First-principles data

Crystal	Space group	Theory	Remark	Result
LaScS3	P3m1, trigonal	SevenNet-l3i5 (machine-learned potential)	doubtful: it relaxed to a cell whose proportions differ from the given one's by over 8%	cell volume V 119.4 Å³; number of atoms in the cell 5
Rb2VCl4F2	C2/m	r2SCAN+rVV10	-	cell volume V 436.7 Å³; number of atoms in the cell 18; volume per atom 24.26 Å³
TiRu2O7	P2_1/c, monoclinic	r2SCAN+rVV10	-	cell volume V 427.6 Å³; number of atoms in the cell 40
AgAuSn	F-43m, cubic	hybrid DFT (HSE06)	-	cell volume V (Z = 4) 270.1 Å³
ZrTi2Ge	Cmcm, orthorhombic	DFT (r2SCAN)	-	cell volume V 288.8 Å³; number of atoms in the cell 16
BeMgO2	I-42d, tetragonal	BEEF-vdW	-	cell volume V (16 atoms) 149.7 Å³
Nb4VC5	R-3m, rhombohedral	DFT (PBEsol)	-	cell volume V (hexagonal axes, Z = 3) 317.3 Å³
MoO3	P6/mmm, hexagonal	r2SCAN+rVV10	-	cell volume V 42.10 Å³; number of formula units Z 1; volume per atom 10.53 Å³
Ca(N3)2	Ccce	DFT (r2SCAN)	-	cell volume V 374.6 Å³; number of atoms in the cell 28; volume per atom 13.38 Å³
La3Pt2Cu4	C2/m, monoclinic	BEEF-vdW	-	cell volume V (18 atoms) 395.0 Å³
CsTcBr3	Pm-3m, cubic	hybrid DFT (HSE06)	-	cell volume V 171.6 Å³; number of formula units Z 1
Ni7Ge4	Imm2	DFT (r2SCAN)	-	cell volume V (Z = 2) 264.9 Å³
α-Zr	P63/mmc	DFT (r2SCAN)	-	cell volume V (2 atoms) 47.00 Å³
GaSnO3	P-31m, trigonal	DFT (PBEsol)	-	cell volume V 147.6 Å³; number of formula units Z 2
1T-TiSe2	-	rev-vdW-DF2	-	cell volume V (Z = 1) 64.55 Å³
Cu2MnAl Heusler alloy	Fm-3m, cubic	MACE-MPA-0 (a learned potential that was trained on PBE), at its own relaxed structure and not DFT's	-	cell volume V 209.9 Å³; number of formula units Z 4
HfZr2CN2	P3m1, trigonal	DFT (PBEsol)	-	cell volume V (6 atoms) 71.81 Å³
TlBiO3	Pm-3m, cubic	DFT (r2SCAN)	-	cell volume V 77.27 Å³; number of atoms in the cell 5
Cd2ZnO3	Cc, monoclinic	r2SCAN50	-	cell volume V (24 atoms) 340.1 Å³
Zn2OS	Cm, monoclinic	DFT (r2SCAN)	-	cell volume V (16 atoms) 243.4 Å³
BeSrCaFeO6	F-43m	OFR2	-	cell volume V 495.4 Å³; number of formula units Z 4
CuRh2Al4	Cmmm, orthorhombic	DFT (PBEsol)	-	cell volume V 201.5 Å³; number of atoms in the cell 14
PaHBrCl	R3m, rhombohedral	r2SCAN+rVV10	-	cell volume V (hexagonal axes, Z = 3) 264.1 Å³
Zr2PN	P4/mmm	DFT (PBEsol)	-	cell volume V (4 atoms) 60.16 Å³
GaB2N2P	I-4m2, tetragonal	SevenNet-0 (machine-learned potential)	doubtful: it relaxed to a cell whose proportions differ from the given one's by over 8%	cell volume V (Z = 2) 114.2 Å³
Tl2BrCl	P4/mmm	DFT (PBEsol)	-	cell volume V 113.7 Å³; number of atoms in the cell 4
Li2IrGa	F-43m, cubic	SevenNet-l3i5 (machine-learned potential)	-	cell volume V (16 atoms) 216.4 Å³
TiHf2S6	P-31m, trigonal	r2SCAN+rVV10	-	cell volume V 191.7 Å³; number of formula units Z 1; volume per atom 21.30 Å³
AgMgBeAlTe4	I-4, tetragonal	r2SCAN+rVV10	-	cell volume V (16 atoms) 460.2 Å³
In2NAs	P3m1, trigonal	DFT (PBEsol)	-	cell volume V (12 atoms) 254.3 Å³
Ag24Si7BO32	R3	DFT (r2SCAN)	-	cell volume V (hexagonal axes) 2473 Å³; number of atoms in the cell 192
OsP3O9	P-1, triclinic	DFT (r2SCAN)	-	cell volume V 366.1 Å³; number of atoms in the cell 26